Simulation summary

| Formula | Space group | Theory | Spin wave (SW) bandwidth WSW [meV] |
|---|---|---|---|
| Mg2Ni6N | Fm-3m | r²SCAN | 182 |